DFT results

HgZn4STe4 (Imm2, orthorhombic) by HSE06 -> volume of the conventional unit cell 564.3 Å³, number of formula units Z 2
CaAl2Si2-type BaMg2As2 (P-3m1) by PBE+D3(BJ) -> volume of the conventional unit cell 131.7 Å³, number of formula units Z 1
TaNbBi2O10 (Amm2) by SevenNet-0 (machine-learned potential) -> unit-cell volume 542.3 Å³, number of atoms in the cell 28
C6N6O3 (P21) by rVV10 -> cell volume (30 atoms) 380.1 Å³
CdTe (P42/mnm, tetragonal) by PBEsol -> unit-cell volume 288.4 Å³, number of formula units Z 4
TiSiO4 (I41/amd) by r2SCAN -> unit cell volume 232.1 Å³, number of atoms in the cell 24, volume per atom 9.670 Å³
C3H3BrN2S3 (P21/m, monoclinic) by r2SCAN+rVV10 -> volume of the conventional unit cell (24 atoms) 384.9 Å³
AcPtSn (Pnma, orthorhombic) by r2SCAN+rVV10 -> volume of the conventional unit cell (Z = 4) 305.8 Å³